formula & symmetry & case & functional & result \\
\hline
PtNi4 & I4/m & - & MEAM (force field) & lowest zone-centre optic mode frequency (negative when imaginary) 168.4 1/cm \\
BeO(10-10) [P63mc] with a Sr2ZnN2(110) [I4/mmm] overlayer & - & - & r2SCAN+rVV10 with HSE06 band edges & VBO (Sr2ZnN2 − BeO) 3.48 eV; CBO (Sr2ZnN2 − BeO) -4.49 eV \\
Pb2As3O6Br & P21/m & n-type carriers & HSE06 + spin-orbit coupling & Seebeck coefficient (1e+18 cm⁻³ doping, 900 K) -722 μV K⁻¹; Seebeck coefficient (1e+19 cm⁻³ doping, 900 K) -524 μV K⁻¹; Seebeck coefficient (1e+20 cm⁻³ doping, 900 K) -327 μV K⁻¹; Seebeck coefficient (1e+21 cm⁻³ doping, 900 K) -138 μV K⁻¹ \\
ordered Rb0.25K0.75NaS & I4mm & shear strain of +5.4% between the [100] and [001] directions & GGA-PBEsol & static k value 9.0 \\